First-principles data

| Formula | Symmetry | Case | Method | Remark | Result |
|---|---|---|---|---|---|
| BaAgAmSe3 | Cmcm | - | r2SCAN+rVV10 | - | states at Fermi level with spin-orbit coupling 0.60 per eV per atom |
| Mn8Al9Ge7 | P4mm | - | DFT (r2SCAN) | - | volume 14.8 Å³/atom |
| MoMnPt6 | P4/mmm | - | DFT (r2SCAN) | - | resistivity times mean free path along worst axis 25.0 ×10⁻¹⁶ Ω m²; spin polarisation of current 30 % |
| PtAg3 | Pm-3m | - | DFT (r2SCAN) | doubtful | density of states within about 0.2 eV of the Fermi level 0.254 states/eV per atom |
| ordered Ba1.5Ca0.5Ge | Ibam | - | DFT (r2SCAN) | - | shear modulus 12.9 GPa; Young's modulus 32.2 GPa; Poisson ratio 0.25; density 4.36 g/cm³; hydrostatic bulk modulus 20.3 GPa; universal anisotropy index 0.79 |
| (10-11)-oriented skutterudite Co2Ge3S3 surface | - | Ge2S2 termination above GeS2 and, on the other side, GeS2 termination above Ge, pattern: 2 of 2 that end so | DFT (r2SCAN) | - | mean surface energy 1.02 J/m²; mean tensile surface stress averaged over directions 0.1 N/m |
| HgNpSnCl6 | P312 | - | hybrid DFT (HSE06) | - | theoretical band gap 1.48 eV |
| C12H24AgI3S6 | C2/m | - | r2SCAN+rVV10 | - | theoretical band gap 1.16 eV |